{"formula": "KAg3Po2", "sg": "C2/m", "xc": "r²SCAN+rVV10", "energy above hull [meV/atom]": 10, "cohesive energy [eV/atom]": 2.87, "states at Fermi level [per eV per atom]": 0.014, "unenhanced Sommerfeld coefficient [mJ/(mol K²)]": 0.18, "density [g/cm³]": 7.56, "formation energy with spin-orbit coupling [eV/atom]": -0.259}